Calculated properties

Formula & Symmetry & Theory & Result \\
\hline
Mg$_{2}$Sb$_{3}$As & C2 & r2SCAN & volume of the unit cell 351.9 Å³; number of formula units Z 2; volume per atom 29.33 Å³ \\
InS & Pnma & PBEsol & unit-cell volume 182.6 Å³; number of formula units Z 4; volume per atom 22.83 Å³ \\
TiMo$_{8}$ & C2/m & r2SCAN & cell volume (18 atoms) 281.1 Å³ \\
Pd$_{2}$CoNiSn$_{8}$ & I4/mmm & r2SCAN & unit cell volume (Z = 2) 508.7 Å³ \\